Calculated properties

| formula | symmetry | case | functional | remark | result |
|---|---|---|---|---|---|
| Ca5SrS6 | C2/m, monoclinic | lanthanum incorporated on the strontium sublattice, at the chemical potential limit most favorable to the defect | r2SCAN with HSE06 band edges | further charges may be stable | formation energy with Fermi level at valence band top (charge +1) -2.73 eV; formation energy with Fermi level at valence band top (charge 0) 0.65 eV |
| Li2SO4·H2O | P2_1, monoclinic | - | DFT-r2SCAN | signs depend on the cell's orientation | piezoelectric stress coefficient (e34) 0.14 C/m²; piezoelectric stress coefficient (e36) -0.02 C/m² |
| CrYbF5 | C2/c, monoclinic | - | r2SCAN+U | - | electrons per atom (filled shells, F 2p) 5.6; band centre from the Fermi level (filled shells, F 2p) -6.97 eV |
| Ru3Ta | Pm-3m, cubic | - | DFT-r2SCAN | - | vibrational free energy (50 K) 27 meV/atom; vibrational free energy (100 K) 24 meV/atom; vibrational free energy (200 K) 4 meV/atom; vibrational free energy (298 K) -27 meV/atom; vibrational free energy (600 K) -166 meV/atom; vibrational free energy (1000 K) -410 meV/atom |